With r²SCAN with HSE06 band edges, we obtain for a Se self-interstitial (Se_i) in MgCaSe2 (R-3m) a zero phonon line (electron capture at charge +1) of 2.83 eV, a relaxation energy (electron capture at charge +1) of 0.43 eV, a mean phonon energy (electron capture at charge +1) of 28 meV, a lower bound on the Huang Rhys factor (electron capture at charge +1) of 15.6, a classical barrier to nonradiative capture (electron capture at charge +1) of 3.35 eV and an emission peak if radiative (electron capture at charge +1) of 2.40 eV. With r²SCAN+rVV10 with HSE06 band edges, we obtain for Te vacancy in Cd3BeTe4 (I-42m) a zero phonon line (hole capture at charge +1) of 1.07 eV, a mean phonon energy (hole capture at charge +1) of 9 meV and a classical barrier to nonradiative capture (hole capture at charge +1) of 0.00 eV. With r²SCAN+rVV10 with HSE06 band edges, we obtain for the Cd vacancy (VCd) in ordered Mg0.5Cd0.5Te (Cm) (Wyckoff site 2a, x = 0.75, y = 0, z = 0.25) a zero phonon line (electron capture at charge -1) of 1.21 eV, a relaxation energy (electron capture at charge -1) of 0.39 eV, a mean phonon energy (electron capture at charge -1) of 23 meV, a lower bound on the Huang Rhys factor (electron capture at charge -1) of 17.0, a classical barrier to nonradiative capture (electron capture at charge -1) of 0.43 eV and an emission peak if radiative (electron capture at charge -1) of 0.82 eV. With r²SCAN with HSE06 band edges, we obtain for In on the Zn site (InZn) in RbZn2HP2O8 (P-1) (lattice site 2i, frac. coords [0.31, 0.39, 0.89]) a zero phonon line (hole capture at charge -1) of 3.86 eV, a relaxation energy (hole capture at charge -1) of 1.68 eV, a mean phonon energy (hole capture at charge -1) of 57 meV, a classical barrier to nonradiative capture (hole capture at charge -1) of 0.71 eV, an emission peak if radiative (hole capture at charge -1) of 2.18 eV and an emission width at 300 K (hole capture at charge -1) of 0.81 eV. Calculations on Cl on O's site in BaSi2O5 (C2/c) (site 8f at 0.23 0.01 0.91) with r²SCAN with HSE06 band edges yield a zero phonon line (hole capture at charge -1) of 4.45 eV, a relaxation energy (hole capture at charge -1) of 2.08 eV, a mean phonon energy (hole capture at charge -1) of 60 meV, a classical barrier to nonradiative capture (hole capture at charge -1) of 0.67 eV, an emission peak if radiative (hole capture at charge -1) of 2.37 eV and an emission width at 300 K (hole capture at charge -1) of 0.92 eV. Calculations on Sn on As's site in orpiment (As2S3) (P21/c) (site 4e at 0.38 0.18 0.01) with r²SCAN+rVV10 with HSE06 band edges yield a zero phonon line (electron capture at charge 0) of 1.68 eV, a relaxation energy (electron capture at charge 0) of 0.43 eV, a mean phonon energy (electron capture at charge 0) of 28 meV, a lower bound on the Huang Rhys factor (electron capture at charge 0) of 15.6, a classical barrier to nonradiative capture (electron capture at charge 0) of 0.91 eV and an emission peak if radiative (electron capture at charge 0) of 1.25 eV. Calculations on antisite B on the N sublattice (BN) in Mg8B5N10I (Imma) (crystallographic position 16j, x/a = 0.14, y/b = 0.12, z/c = 0.1) with r²SCAN with HSE06 band edges (remark: further charges may be stable) yield a zero phonon line (electron capture at charge +1) of 2.03 eV and a relaxation energy (electron capture at charge +1) of 2.22 eV. With r²SCAN with HSE06 band edges, we obtain for N on O's site in K2AgSb3O9 (Pn-3) (site 24h at 0.04 0.09 0.75) a zero phonon line (hole capture at charge -1) of 1.95 eV. With HSE06, we obtain for Cu on the W site (CuW) in 2H-WSe2 a zero phonon line (electron capture at charge 0) of 0.83 eV, a relaxation energy (electron capture at charge 0) of 0.07 eV, an emission peak if radiative (electron capture at charge 0) of 0.77 eV and an emission width at 300 K (electron capture at charge 0) of 0.14 eV. With r²SCAN+rVV10 with HSE06 band edges, we obtain for P on the S site (PS) in DyRbS2 (R-3m) a zero phonon line (electron capture at charge 0) of 1.89 eV, a relaxation energy (electron capture at charge 0) of 0.52 eV, a mean phonon energy (electron capture at charge 0) of 24 meV, a lower bound on the Huang Rhys factor (electron capture at charge 0) of 21.9, a classical barrier to nonradiative capture (electron capture at charge 0) of 0.90 eV and an emission peak if radiative (electron capture at charge 0) of 1.37 eV. Calculations on the Te vacancy (VTe) in GaAgTe2 (I-42d) with DD-RSH-CAM yield a zero phonon line (hole capture at charge -1) of 0.85 eV and a mean phonon energy (hole capture at charge -1) of 13 meV. Calculations on an O self-interstitial (O_i) in MoLiRbO4 (Cc) with r²SCAN with HSE06 band edges yield a zero phonon line (hole capture at charge -1) of 3.79 eV. Calculations on the O vacancy (VO) in SnSrO3 (Imma) (8g site at (0.25, 0.04, 0.25)) with DD-RSH-CAM (remark: further charges may be stable; The perfect crystal gains by a distortion that a defect or a carrier set off in another calculation, so it is probably unstable at 0 K, and these numbers are for the undistorted form) yield a zero phonon line (hole capture at charge +1) of 3.71 eV, a relaxation energy (hole capture at charge +1) of 1.04 eV, a mean phonon energy (hole capture at charge +1) of 51 meV, a lower bound on the Huang Rhys factor (hole capture at charge +1) of 20.4, a classical barrier to nonradiative capture (hole capture at charge +1) of 1.71 eV and an emission peak if radiative (hole capture at charge +1) of 2.67 eV. Calculations on the Ag vacancy (VAg) in ZnAgNaF4 (Imma) with r²SCAN with HSE06 band edges (remark: further charges may be stable) yield a zero phonon line (electron capture at charge 0) of 1.99 eV, a relaxation energy (electron capture at charge 0) of 1.29 eV, a mean phonon energy (electron capture at charge 0) of 50 meV, a lower bound on the Huang Rhys factor (electron capture at charge 0) of 25.6, a classical barrier to nonradiative capture (electron capture at charge 0) of 0.10 eV and an emission peak if radiative (electron capture at charge 0) of 0.70 eV. Calculations on antisite Te on the Mo sublattice (TeMo) in In2MoO10Te2 (P21/c) with r²SCAN+rVV10 with HSE06 band edges (remark: further charges may be stable) yield a zero phonon line (hole capture at charge -2) of 2.25 eV, a classical barrier to nonradiative capture (hole capture at charge -2) of 0.23 eV and an emission width at 300 K (hole capture at charge -2) of 0.62 eV. With r²SCAN+rVV10 with HSE06 band edges, we obtain for Fe on the Cd site (FeCd) in ordered CdSe0.5S0.5 (P-4m2) a zero phonon line (hole capture at charge 0) of 0.94 eV, a relaxation energy (hole capture at charge 0) of 0.24 eV, a mean phonon energy (hole capture at charge 0) of 28 meV, a lower bound on the Huang Rhys factor (hole capture at charge 0) of 8.4, a classical barrier to nonradiative capture (hole capture at charge 0) of 0.52 eV and an emission peak if radiative (hole capture at charge 0) of 0.70 eV. With r²SCAN with HSE06 band edges, we obtain for Cr on Zn's site in YZn3N3 (P63/mmc) (site 4f at 1/3 2/3 0.63) a zero phonon line (hole capture at charge +1) of 0.95 eV and a classical barrier to nonradiative capture (hole capture at charge +1) of 0.04 eV. With r²SCAN with HSE06 band edges, we obtain for the P vacancy (VP) in chalcopyrite BeSiP2 a zero phonon line (hole capture at charge 0) of 1.10 eV, a relaxation energy (hole capture at charge 0) of 0.19 eV, a mean phonon energy (hole capture at charge 0) of 40 meV, a lower bound on the Huang Rhys factor (hole capture at charge 0) of 4.7, a classical barrier to nonradiative capture (hole capture at charge 0) of 1.11 eV and an emission peak if radiative (hole capture at charge 0) of 0.91 eV. With r²SCAN with HSE06 band edges, we obtain for N on the O site (NO) in wolframite-type TaScO4 (4g site at (0.28, 0.39, 0.06)) a zero phonon line (electron capture at charge 0) of 3.65 eV, a relaxation energy (electron capture at charge 0) of 1.26 eV, a mean phonon energy (electron capture at charge 0) of 57 meV, a lower bound on the Huang Rhys factor (electron capture at charge 0) of 22.0 and an emission peak if radiative (electron capture at charge 0) of 2.39 eV. Calculations on Ti on Sr's site in cubic SrTiO3 (Pm-3m) with HSE06 (remark: further charges may be stable; The perfect crystal gains by a distortion that a defect or a carrier set off in another calculation, so it is probably unstable at 0 K, and these numbers are for the undistorted form) yield a zero phonon line (hole capture at charge +1) of 2.64 eV, a relaxation energy (hole capture at charge +1) of 1.15 eV, a mean phonon energy (hole capture at charge +1) of 67 meV, a lower bound on the Huang Rhys factor (hole capture at charge +1) of 17.3, a classical barrier to nonradiative capture (hole capture at charge +1) of 0.48 eV and an emission peak if radiative (hole capture at charge +1) of 1.48 eV. With r²SCAN with HSE06 band edges, we obtain for the Br vacancy (VBr) in MoNdO4Br (P-1) (lattice site 2i, frac. coords [0.24, 0.03, 0.48]) (remark: further charges may be stable) a zero phonon line (hole capture at charge 0) of 1.95 eV, a relaxation energy (hole capture at charge 0) of 1.11 eV, a mean phonon energy (hole capture at charge 0) of 74 meV, a lower bound on the Huang Rhys factor (hole capture at charge 0) of 15.0, a classical barrier to nonradiative capture (hole capture at charge 0) of 0.16 eV and an emission peak if radiative (hole capture at charge 0) of 0.84 eV. With r²SCAN with HSE06 band edges, we obtain for the N vacancy (VN) in ZrMgN2 (I41/amd) (remark: further charges may be stable) a zero phonon line (electron capture at charge +3) of 0.82 eV, a relaxation energy (electron capture at charge +3) of 0.52 eV, a mean phonon energy (electron capture at charge +3) of 60 meV, a lower bound on the Huang Rhys factor (electron capture at charge +3) of 8.7 and a classical barrier to nonradiative capture (electron capture at charge +3) of 0.04 eV. Calculations on F vacancy in elpasolite Cs2NaScF6 (Fm-3m) with r²SCAN with HSE06 band edges yield a zero phonon line (hole capture at charge 0) of 6.81 eV, a relaxation energy (hole capture at charge 0) of 1.39 eV, a mean phonon energy (hole capture at charge 0) of 42 meV, a lower bound on the Huang Rhys factor (hole capture at charge 0) of 32.8 and an emission peak if radiative (hole capture at charge 0) of 5.42 eV. Calculations on a F self-interstitial (F_i) in CsBF4 (Pnma) with r²SCAN with HSE06 band edges yield a zero phonon line (electron capture at charge 0) of 6.33 eV, a relaxation energy (electron capture at charge 0) of 2.54 eV, an emission peak if radiative (electron capture at charge 0) of 3.79 eV and an emission width at 300 K (electron capture at charge 0) of 0.97 eV.